{"compound": "BiSb3Se4Te2", "space_group": "Cm", "method": "rev-vdW-DF2", "unit cell volume [Å³]": 587.2, "number of formula units Z": 2}
{"compound": "Al5Ru3Ti", "space_group": "Imm2", "method": "DFT (PBEsol)", "cell volume V (Z = 2) [Å³]": 299.3}
{"compound": "Zn2PtTa", "space_group": "P4mm", "method": "DFT (r2SCAN)", "unit cell volume (Z = 1) [Å³]": 59.82}
{"compound": "LaNb2O6", "space_group": "P-1", "method": "DFT (r2SCAN)", "cell volume V (18 atoms) [Å³]": 258.3}
{"compound": "Ge3STe5", "space_group": "P3m1", "method": "SCAN+rVV10", "volume of the unit cell [Å³]": 232.6, "number of atoms in the cell": 9}
{"compound": "Ti2GeO", "space_group": "R3m", "method": "N12", "cell volume (hexagonal axes) [Å³]": 148.3, "number of atoms in the cell": 12}
{"compound": "Nb3TaSi3Ge", "space_group": "Pm", "method": "PET-MAD-S 1.6 (machine-learned potential)", "unit-cell volume [Å³]": 130.8, "number of formula units Z": 1, "volume per atom [Å³]": 16.35}
{"compound": "C10H14N2O4Se", "space_group": "P21", "method": "r2SCAN+rVV10", "volume of the conventional unit cell [Å³]": 551.8, "number of atoms in the cell": 62}